r²SCAN run on CrCoB (Pnma) finished: formation enthalpy = -0.22 eV per atom
BEEF-vdW run on CuAu-type NiPt, point defect Ga_Pt, 1 in 16 (remark: doubtful: it includes the strain energy of another functional's geometry) finished: ΔE_sub = -0.91 eV
r²SCAN run on MgCuIn3 (P21/c) finished: Cu 3d contribution to N(EF) in states per eV per Cu atom = 0.067, In 5s contribution to N(EF) in states per eV per In atom = 0.10, In 5p contribution to N(EF) in states per eV per In atom = 0.30
r²SCAN run on PtCu2AuZn4 (Pmm2) finished: shear modulus = 37.6 GPa, E = 104 GPa, Poisson ratio (ν) = 0.38, ρ = 11.8 g/cc, bulk modulus = 146 GPa, elastic anisotropy index Aᵁ = 0.85
r²SCAN run on WRe6Ir (P-6m2) finished: bulk modulus = 378 GPa
PBE0 run on AlN, Mg_Al-O_N associate finished: (+1/0) CTL above the VBM = 0.46 eV
r²SCAN run on Pd3In7 (Im-3m) finished: average on-site IFC (Pd) = 109 N/m, average on-site IFC (In) = 80 N/m
r²SCAN run on CaCu6Ge2 (P4/mmm) finished: average formation energy E_f for a vacancy set = 1.07 eV
r²SCAN run on Ni3Sn4 deposited on GaAs (100) finished: specific interface energy γi = 0.84 J/m²
r²SCAN run on MoGa2(20-21) slab (P6222) (remark: perhaps lowered by a distortion) finished: E_surf = 1.38 J/m²
r2SCAN+U run on Cu2CrO5 (I41/a) finished: total magnetic moment per atom = 0.00 μB per atom
r2SCAN+rVV10 run on Ba2AlTiTe5 (Cmc21) finished: me* = 14.00 mₑ
r²SCAN run on D88 Ti5Si3, Mg at infinite dilution (remark: it replaces Ti) finished: ΔH_soln (at solute saturation) = 0.72 eV, ΔV = 3.1 Å³ per solute atom
r²SCAN run on TiNi3Zn2 (P4/mmm) finished: bulk modulus = 169 GPa
r²SCAN run on HfO2, V_Hf-mediated In_Hf diffusion, polar orthorhombic, -5 charge state (remark: The guest and the vacancy have formal charges of one sign, so they may repel, and be kept together only by the definition; The r2SCAN search in 96 sites also met a path whose top is at only about 2.2 eV; this method missed its lab check) finished: migration energy within the (0 1 0) plane = 2.73 eV
r2SCAN+rVV10 run on Pb6PoSe5 (C2/m) finished: electric field gradient Vzz at Po = -4.12 ×10²¹ V/m², asymmetry parameter of the electric field gradient at Po = 0.58
r²SCAN run on ZrTiPd6 (P4/mmm) finished: shortest Pd–Pd bond length = 2.75 Å, closest Ti–Pd contact distance = 2.75 Å, closest Zr–Pd contact distance = 2.79 Å
r2SCAN+rVV10 with HSE06 band edges run on h-BN (P63/mmc), Si on N's site, in the growth that favours it most finished: formation energy with the Fermi level at midgap = 6.43 eV
HSE06 run on BaAu2SnSe4 (I222) finished: ρ = 6.639 g/cc, mean NN distance = 2.577 Å, unit-cell parameter a = 6.829 Å, b = 8.364 Å, unit-cell parameter c = 8.459 Å, average distance from Se to its 2 nearest neighbors = 2.499 Å
r2SCAN+U run on Cs2KFeF6 (Fm-3m) finished: 300 K effective density of valence-band states NV = 1.6e+21 cm^-3, splitting between the top valence band and the next same-spin band = 0.00 eV, energy spacing ΔE between the α- and β-spin valence-band tops = 0.91 eV
r²SCAN run on OsSb3 (Im-3) finished: formation enthalpy = 0.02 eV per atom
HSE06+D3 run on GaSb finished: atomic volume = 27.6 Å^3/atom
r2SCAN shifted to the HSE06 gap run on Rb2TiF6 (P63mc) finished: direct optical absorption onset E_onset at 1 μm⁻¹ = 7.27 eV, calculated excess of the optical onset over the energy gap = 0.01 eV, direct optical absorption onset E_onset at 10 μm⁻¹ = 7.58 eV, absorption coefficient at 589 nm from direct transitions = 0.00 per μm, ideal solar cell efficiency η (thickness L = 0.5 μm, direct absorption) = 0.0 %
r²SCAN run on MgPd14Cu (Amm2) finished: size of the Cu NMR quadrupolar coupling CQ = 14.0 MHz, highest NQR transition frequency for Cu = 7.02 MHz
HSE06 + SOC run on In2GeSe (I-42d), CB electrons finished: thermoelectric power (TEP) at 600 K with doping of 1e+18 per cubic centimetre = -186 uV/K, thermoelectric power (TEP) at 600 K with doping of 1e+19 per cubic centimetre = -71 uV/K
optPBE-vdW run on Ti3Ge (Pm-3m) finished: min. optical phonon freq. at Γ (imag. as negative) = 191.0 1/cm
r2SCAN with HSE06 band edges run on brannerite-type CdV2O6 (C2/m), interstitial vanadium (remark: further charges may be stable) finished: number of unpaired electrons (q = +5) = 0.00, number of unpaired electrons (q = +4) = 1, number of unpaired electrons (q = +1) = 4
r2SCAN+U run on YCrO3 (C2/c) finished: 300 K effective density of valence-band states NV = 1.8e+20 cm^-3, splitting between the top valence band and the next same-spin band = 0.00 eV, energy spacing ΔE between the α- and β-spin valence-band tops = 0.05 eV
r2SCAN+rVV10 with HSE06 band edges run on Cd2SeS (P3m1), point defect F_Se, in the growth that favours it most finished: formation energy in the +1 charge state with the Fermi level at the valence band maximum = -0.29 eV, formation energy in the -1 charge state with the Fermi level at the valence band maximum = 2.88 eV
HSE06 with r2SCAN's spin-orbit shift run on InOCl on ZrSe3 finished: calculated band gap Eg of ZrSe3 = 1.22 eV, calculated band gap Eg of InOCl = 4.25 eV
r²SCAN run on Yb(OH)3 (R-3) finished: net magnetization = 0.17 T
AM05 run on Cr4Zn2CAs (P-3m1) finished: mean density of states in a window of roughly ±0.2 eV centred on EF = 1.065 states/eV per atom, maximum site-projected spin moment = 0.000 μB